DFT results

Formula & Symmetry & Method & Result \\
\hline
K$_3$La$_3$S$_3$Te$_2$Se & Cm & r2SCAN meta-GGA & ⟨ε$_∞$⟩ 4.924; long-wavelength index of refraction (isotropic average) 2.219 \\
Si (110) (Fd$\bar{3}$m)/La$_2$Zr$_2$O$_7$ (110) (Fd$\bar{3}$m) & - & r²SCAN+rVV10 & W$_{sep}$ 1.36 J/m2; shortest interatomic distance across the interface 1.72 angstrom; interfacial dipole 2.17 eV \\